Calculated properties

With r²SCAN, we obtain for Y2Ga6Al [P-3m1] a n(Y 4d) per atom summed over filled states of 2.2, a centre of gravity of the occupied Y 4d states with respect to the Fermi energy of -2.63 eV, a n(Ga 4s) per atom summed over filled states of 1.0, a centre of gravity of the occupied Ga 4s states with respect to the Fermi energy of -6.64 eV, a n(Ga 4p) per atom summed over filled states of 2.1 and a centre of gravity of the occupied Ga 4p states with respect to the Fermi energy of -3.73 eV.

With r2SCAN+rVV10, we obtain for C14H12CuN6O2S2 [P-1] a formation energy relative to the convex hull of 207 meV atom⁻¹, an E_coh per atom of 5.00 eV/atom and a theoretical density of 1.71 g/cm³.

Calculations on CaRh2GaGe [#129] with r²SCAN yield an interband contribution to ε2 at 0.5 eV of 51, an interband contribution to ε2 at 0.75 eV of 65, an interband contribution to ε2 at 1 eV of 40, an interband contribution to ε2 at 1.25 eV of 25, an interband contribution to ε2 at 1.5 eV of 23 and an interband contribution to ε2 at 2 eV of 16.

Calculations on Rb3FeBr5 [Ibam] with r2SCAN+U+rVV10 shifted to the HSE06 gap yield a RI (long-wavelength limit) of 1.72, an optical permittivity ε_opt of 2.95, a n at 589 nm of 1.75, a Δn (long-wavelength limit) of 0.015, a birefringence at a wavelength of 589 nm of 0.019 and an Abbe value of 31.

Calculations on KCaTaS4 [#11] with r2SCAN+rVV10 yield an atomisation energy per atom including spin-orbit effects of 4.94 eV/atom.

Calculations on As and Pt on each other's sites in cubic BaPtAs (charge: 0) with r2SCAN+rVV10 yield a total energy change on exchanging the positions of two nearby atoms of 1.89 eV.

With r²SCAN, we obtain for Ti5IrZn4 [P4/mmm] a plasma energy ħω_p of 2.65 eV, a root-mean-square Fermi velocity of 2.73 ×10⁵ m/s, a λ × ρ0 of 20.2 ×10⁻¹⁶ Ω m², a smallest principal plasma frequency of 1.29 eV, a maximum plasma energy ħω_p of 3.12 eV and a ρλ product along the best axis of 15.2 ×10⁻¹⁶ Ω m².

With SOGGA, we obtain for RuCuP [#216] (remark: without LO-TO splitting) a highest optical phonon frequency at Γ of 379 1/cm.

Calculations on C5H9Br4FeN2 [P21] with r2SCAN+rVV10 yield a formation energy relative to the convex hull of 167 meV atom⁻¹, an E_coh per atom of 4.10 eV/atom and a theoretical density of 2.58 g/cm³.

With r2SCAN+rVV10, we obtain for Cs2AgSb [#63] a formation enthalpy of -0.50 eV/atom.

With r²SCAN, we obtain for ZrRhCuSi2 [#119] (remark: metallic, and in good metals electrons carry most of the heat) an electronic thermal conductivity from the Wiedemann–Franz law at room temperature of 26 W/m-K, a Pugh's ductility index (B/G) of 2.31, a longitudinal sound velocity of 6.31 km/s, a shear sound velocity of 3.30 km/s, a Debye velocity of 3.70 km/s, a θD of 449 K and a minimum lattice contribution to the thermal conductivity of 1.2 W/m-K.

Calculations on melt-quenched amorphous (B2O3)0.37(MgO)0.466(SiO2)0.164 with r2SCAN+rVV10 (remark: a learned potential made the glass) yield a density (d) of 2.400 g/cm³, an elastic modulus (E) of 69.815 GPa, a mean number of nearest neighbours around a cation of 3.839, a mean bond length of 1.693 Å and a formation energy E_f of -2.733 eV/atom.

Calculations on Co9B2Ge4 [#121] with r²SCAN yield a cell volume per atom of 10.7 Å³/atom.

With r²SCAN, we obtain for Y2Fe12P7 [P-6] a mean Y Bader volume of 13.4 Å^3, a mean Fe Bader volume of 10.7 Å^3 and a mean P Bader volume of 15.7 Å^3.

With r²SCAN, we obtain for BaPdAg2In [#44] a mean Ba Bader volume of 27.1 Å^3, a mean Pd Bader volume of 24.7 Å^3, a mean Ag Bader volume of 23.9 Å^3 and a mean In Bader volume of 23.6 Å^3.

Calculations on La3Ni [#62] with r²SCAN yield a Vzz(Ni) of 5.81 ×10²¹ V/m², a quadrupole asymmetry parameter for nickel of 0.21, a magnitude of e²qQ/h at the Ni site of 22.8 MHz and a highest Ni NQR frequency of 11.5 MHz.

Calculations on the rhombohedral CaMgC2O6(10-11)/rhombohedral Cr2O3(01-12) interface with r2SCAN+rVV10 yield a work of separation (WoS) of 1.14 J m-2, a minimum atom–atom distance between film and substrate of 2.06 Å and a potential step due to the interface dipole of -1.01 eV.

With r2SCAN+rVV10, we obtain for C6H6BFO2 [P21/c] a calculated volume deformation potential of the minimum direct band gap of 1.37 eV and a bulk modulus of elasticity of 12.8 GPa.

Calculations on MgPd2Zn5 [Pbam] with r²SCAN yield an optical reflectivity R at 450 nm of 57 %, an optical reflectivity R at 550 nm of 62 %, an optical reflectivity R at 633 nm of 67 % and an optical reflectivity R at 650 nm of 70 %.

Calculations on Al3B7O12N2 [P3m1] with a fit to the RPA's screening (on r2SCAN's bands) yield a screening wavenumber of 1.52 Å⁻¹.

Calculations on Na2VO3 [Cmc21] with r2SCAN+U yield a cell volume per atom of 12.2 Å³/atom.

With r²SCAN, we obtain for RbO2H2F [#113] a 11 component of the elastic stiffness tensor in Voigt notation of 36.4 GPa, a 12 component of the elastic stiffness tensor in Voigt notation of 24.3 GPa, a 13 component of the elastic stiffness tensor in Voigt notation of 15.6 GPa, a 33 component of the elastic stiffness tensor in Voigt notation of 34.4 GPa, a 44 component of the elastic stiffness tensor in Voigt notation of 8.6 GPa and a 66 component of the elastic stiffness tensor in Voigt notation of 12.7 GPa.

Calculations on E-type gadolinium disilicate [#62] with HSE06 yield an optical permittivity ε_opt of 3.07, a refractive index of 1.75, an optical anisotropy Δn of 0.015, a below-bandgap Fresnel reflectance of 0.075 and an optical polarizability of 14.2 Å³ per formula unit.

With r2SCAN+rVV10, we obtain for C8H7Cl2NO [#14] a magnitude of e²qQ/h at the N site of 3.75 MHz and a highest N NQR frequency of 3.17 MHz.